DFT results

A Be interstitial in ZnBeTe₂ in Pmn2₁ was studied in r2SCAN+rVV10 with HSE06 band edges (remark: further charges may be stable), where its charge-state transition level (0/2-) referenced to the VBM equals 2.18 eV and its charge-state transition level (0/2-) under the CBM equals 0.39 eV.

Within HSE06+BSE, ordered Cs₀.₅Rb₀.₅NaTiO₃ in Amm2 (under uniaxial strain of +3.6% in the [100] direction) is found to have a ground-state direct-exciton binding energy of 1.517 eV, a lowest optically allowed excitonic transition energy of 3.822 eV and a refractive index n at 589 nm with electron-hole interaction of 1.971.

Fe₃Cr₂Si₃O₁₂ in Cc was studied in r2SCAN+U, where its stiffness matrix element C46 equals 0.2 GPa.

P-3m1 Ni2In3(10-10) on Fm-3m Rb2Te(111) was studied in r2SCAN+rVV10, where its shortest distance across the interface equals 2.95 angstrom and its interface dipole (ID) equals 2.48 eV.

Within DFT-PBEsol, Mn2CuPb in F-43m is found to have an average volume per atom of 15 Å³/atom.

K₄GaBr₅ in I4 was studied in DFT-HSE06, where its minimum optical phonon frequency ω_min at the Γ point (imaginary modes negative) equals 39.82 cm⁻¹.

LaMg₃Rh in P2₁/m was studied in DFT-r2SCAN, where its bare Drude plasma energy equals 2.90 eV, its minimum principal-axis bare plasma energy ħω_p,min equals 2.64 eV, its lowest plasmon energy ħω_pl equals 11.48 eV, its plasmonic FOM (−Re ε/Im ε) at 633 nm equals 0.48, its solar absorptance of an opaque sample equals 35 % and its fraction of daylight transmitted by a 10-nm-thick film equals 27 %.

Within r2SCAN+rVV10, NaGa₄I₅ in I4/m is found to have a hull distance of 100 meV/atom, an E_coh of 2.56 eV/atom, a volumetric mass density of 4.55 g/cm3 and a formation energy with SOC of -0.494 eV/atom.

Within DFT-r2SCAN, CaAl3Au4 in P4/mmm is found to have a volumetric mass density of 10.60 g/cm3, a nearest-neighbor distance averaged over all atoms of 2.793 angstrom, a lattice parameter a of 4.544 angstrom, a c of 6.893 angstrom and a mean first-shell distance at the Al site of 2.910 angstrom.

Within DFT-r2SCAN, the (112̄1) surface plane of Yb₃Ge₅ in P6̄2m (remark: on the first side of (11−21), with the saddle 0.16 eV below the gas) is found to have a NH₃ dissociation barrier starting from the gas-phase molecule at the r2SCAN level of 0.00 eV.

Cr(NH₃)₄(OH)Cl₂·2H₂O in P1̄ was studied in r2SCAN+U+rVV10, where its E_VBM − E_VBM(opposite spin) equals 0.72 eV and its opposite-spin CBM relative to the overall CBM equals 0.41 eV.

Within DFT-PBEsol, Ba₂SrRuS₆ in R3̄ (remark: not the ground state) is found to have a volumetric mass density of 4.371 g/cm3, a nearest-neighbor distance averaged over all atoms of 2.550 angstrom, a lattice parameter a of 7.398 angstrom, a c of 15.77 angstrom and a mean first-shell distance at the S site of 2.347 angstrom.

Within DFT-r2SCAN, BaLaMg₄Pt₂ in Amm2 is found to have a volume-normalised absorption cross-section of a small spherical particle in water over 400–700 nm of 22 μm²/μm³ and a volume-normalised absorption cross-section of a small spherical particle in water over 700–1350 nm of 6.5 μm²/μm³.

Within r2SCAN+U, Ra₂Mn(OH)₆ in P2₁/c is found to have an electric field gradient (EFG) V_zz at radium nuclei of 14.2 ×10²¹ V/m², an EFG asymmetry parameter η at the Ra site of 0.52, an electric field gradient (EFG) V_zz at manganese nuclei of 5.39 ×10²¹ V/m², an EFG asymmetry parameter η at the Mn site of 0.43, an abs(C_Q) for Mn of 43.0 MHz and a highest Mn NQR frequency of 12.5 MHz.

MoPd6Sn in P4/mmm was studied in DFT-r2SCAN, where its ρλ figure of merit along the worst transport axis equals 18.6 ×10⁻¹⁶ Ω m² and its degree of spin polarization of the current equals 41 %.

Ni₂GaSe₂S in Cc was studied in DFT-r2SCAN, where its average self-force constant of Ni equals 109 N/m, its average self-force constant of Ga equals 156 N/m, its average self-force constant of Se equals 147 N/m and its average self-force constant of S equals 173 N/m.